{"compound": "Y3AlO6", "space_group": "#36", "method": "hybrid DFT (HSE06)", "total magnetic moment [μB per formula unit]": 0.00}
{"compound": "K2Mn(SO4)2·2H2O", "space_group": "#2", "method": "rVV10", "remark": "in its own antiferromagnetic order", "total magnetic moment [μB/formula unit]": 0.00}
{"compound": "IrPtGa3", "space_group": "Pnc2", "method": "DFT (r2SCAN)", "magnetic moment per formula unit [μB]": 0.00}
{"compound": "L12 FePt3", "method": "DFT (r2SCAN)", "remark": "not the ground state", "magnetic moment [μB per formula unit]": 4.72}
{"compound": "ScVAs2O8", "space_group": "#12", "method": "DFT (r2SCAN)", "remark": "another spin order may be lower", "total magnetic moment per formula unit [μB]": 2.00}
{"compound": "Ru3Co2Ni2", "space_group": "#8", "method": "DFT (r2SCAN)", "remark": "another spin order may be lower", "total magnetization [μB per formula unit]": 4.54}
{"compound": "Bi3AlO6", "space_group": "#36", "method": "r²SCAN+rVV10", "total magnetic moment per formula unit [μB]": 0.00}
{"compound": "Ru5Co", "space_group": "#164", "method": "WC", "remark": "another spin order may be lower", "M_tot per f.u. [Bohr magnetons]": 1.07}
{"compound": "NbO2F", "space_group": "#9", "method": "DFT (r2SCAN)", "magnetic moment per formula unit [μB]": 0.00}
{"compound": "ZnCoON", "space_group": "P4/nmm", "method": "DFT (r2SCAN)", "net moment [μB/formula unit]": 0.00}
{"compound": "Ga2AlAsTe3", "space_group": "#9", "method": "hybrid DFT (HSE06)", "magnetic moment [μB per formula unit]": 0.00}
{"compound": "BiMg2O2(PO4)", "space_group": "#63", "method": "r²SCAN+rVV10", "net moment per formula unit [μB]": 0.00}
{"compound": "Rb2MoO4", "space_group": "#12", "method": "DFT (r2SCAN)", "magnetic moment [μB/formula unit]": 0.00}
{"compound": "Mn3RuSnSb3", "space_group": "C2/c", "method": "DFT (r2SCAN)", "net moment per formula unit [μB]": 10.68}
{"compound": "CsMnFeCl6", "space_group": "#162", "method": "DFT (PBEsol)", "remark": "another spin order may be lower", "total spin moment per formula unit [μB]": 9.04}
{"compound": "LiAl3O4(OH)2", "space_group": "#160", "method": "DFT (r2SCAN)", "magnetic moment [μB/formula unit]": 0.00}
{"compound": "Pu2Ir", "space_group": "#189", "method": "PBEsol+SOC", "remark": "another spin order may be lower", "magnetic moment [μB per formula unit]": 10.00}
{"compound": "La2OTe2", "space_group": "Ibam", "method": "DFT (PBEsol)", "total magnetic moment [μB/formula unit]": 0.00}
{"compound": "SrSc7As4S4", "space_group": "#65", "method": "DFT (r2SCAN)", "net magnetic moment [μB per formula unit]": 0.00}
{"compound": "UB6", "space_group": "#221", "method": "DFT (r2SCAN)", "total magnetic moment [μB/formula unit]": 0.00}
{"compound": "CsNa5O3", "space_group": "#129", "method": "DFT (PBE)", "magnetic moment per formula unit [μB]": 0.00}
{"compound": "Na4ZnNiO3", "space_group": "#123", "method": "DFT (r2SCAN)", "remark": "the magnetic order is undecided", "total spin moment [μB per formula unit]": 0.00}
{"compound": "Be2SeS", "space_group": "#26", "method": "hybrid DFT (HSE06)", "magnetic moment [μB per formula unit]": 0.00}
{"compound": "PdAuZnGa", "space_group": "#129", "method": "DFT (PBE)", "magnetic moment per formula unit [μB]": 0.00}